{"formula": "ZrCu2Tl2Te4", "sg": "C222", "xc": "r²SCAN+rVV10", "r2SCAN phonon thermal conductivity in the a direction at 300 K from Boltzmann transport theory [W/(m K)]": 0.39, "component of the lattice thermal conductivity tensor along b at 300 K (DFT-r2SCAN, BTE) [W/(m K)]": 0.20, "r2SCAN BTE lattice thermal conductivity along c at 300 K [W/(m K)]": 0.35, "r2SCAN BTE mean free path Λ_50 at 50% thermal conductivity accumulation at 300 K [nm]": 2.3, "isotopically pure average lattice thermal conductivity at 300 K (r2SCAN, BTE) [W/(m K)]": 0.32, "r2SCAN BTE 4ph share of heat-carrying phonon scattering at T = 300 K [%]": 31.2}